Computed values

## AmCm3Zr4O14 (R-3m)
r2SCAN results
unit-cell volume (hexagonal axes): 912.1 Å³
number of atoms in the cell: 66

## Ni2HfGe2 (I4/mmm)
SCAN results
unit-cell volume: 142.1 Å³
number of atoms in the cell: 10